Simulation summary

Au2Si (Fm-3m) / GGA-PBEsol / modulus of rigidity (G): 31 GPa / Young's modulus: 87 GPa
Mn2NbRh3 (Cmmm) / r²SCAN / ω_p: 2.73 eV / RMS Fermi velocity: 2.93 ×10⁵ m/s / figure of merit ρ_0λ: 22.6 ×10⁻¹⁶ Ω m² / min. plasma freq.: 2.45 eV / ω_p,max: 2.86 eV / resistivity–mean free path product along the best axis: 20.7 ×10⁻¹⁶ Ω m²